Computed values

Compound	Symmetry	Case	Method	Result
Sr3Pd4Sn4	C2/m	-	r2SCAN	spectral width of the hyperbolic regime 0.00 eV; mean ε2 over 800–2500 nm (interband only, no Drude term) 30
Hf₄AuGaC₂	P6̄m2, no. 187	-	r2SCAN	unscreened free-electron (Drude) plasma energy 4.16 eV; minimum unscreened plasma energy over polarizations 2.43 eV; lowest-energy plasmon 15.53 eV; solar absorptance at zero transmittance 47 %; luminous transmittance of a 10 nm thick film 31 %; spectral width of the hyperbolic regime 0.00 eV
Cr₂Pd₂AgAu₃	Fmmm, no. 69	-	MACE-MPA-0 (machine-learned potential)	V/N 16.7 Å^3/atom
Y₂In₂S	R3̄m, no. 166	biaxially strained by -1% in the (0001) plane	r2SCAN	ε_⊥ (normal to the (0001) plane) 0.682 %
CoCuAl	P21/m	-	AM05	density of states N(E) averaged over approximately E_F ± 0.4 eV 0.881 states/eV per atom; DOS spin polarization near E_F -57.10 %; largest local magnetic moment (spin contribution) 1.317 μB
Fe₅CoGa₂	Pbam, no. 55	-1% [100] uniaxial strain	PBEsol	total magnetic moment per atom 1.63 μ_B/atom
Tl2SrTe2	R-3m	-	r2SCAN+rVV10	hull distance 27 meV/atom; cohesion energy 3.33 eV/atom; density 6.93 g/cc; ΔE_f with SOC -0.955 eV/atom
C₁₃H₁₅NO₄	P1̄, no. 2	-	r2SCAN+rVV10	n(N 2p) per atom summed over filled states 3.2; centroid of the occupied N 2p PDOS (E_VBM = 0) -3.59 eV